Calculated properties

BiZnO2Cl in P4mm, #99
functional: r2SCAN+D4
net magnetisation per formula unit: 0.00 Bohr magnetons

Ca2PtIn in Fm-3m, #225
functional: DFT-r2SCAN
total magnetic moment: 0.00 μB per formula unit

Ge4Te3Se in R3m, #160
functional: r2SCAN+rVV10
total spin moment: 0.00 μB per formula unit

Tl2ZrSnS4 in C2/c, #15
functional: r2SCAN+rVV10
magnetic moment: 0.00 μB/formula unit

CaLu5Sc5SiO18 in Cm, #8
functional: r2SCAN0
net moment per formula unit: 0.00 μB

ZnGaGeAs3 in Cm, #8
functional: r2SCAN+rVV10
total magnetic moment per formula unit: 0.00 μB

Sr10As2Se7 in C2/m, #12
functional: DFT-r2SCAN
total magnetic moment: 0.00 μB/formula unit

PdTeCl in C2/m
functional: r2SCAN+rVV10
net magnetic moment: 0.00 μB per formula unit